Within PBEsol, sodium trichloride (NaCl$_3$) (R$\bar{3}$m, #166) is found to have a cell volume V (hexagonal axes) of 350.3 Å³ and a number of atoms in the cell of 12.
rutile SnO2 (P42/mnm) was studied in PET-OMAD-S+D3(BJ) (machine-learned potential), where its unit-cell volume (Z = 2) equals 72.08 Å³.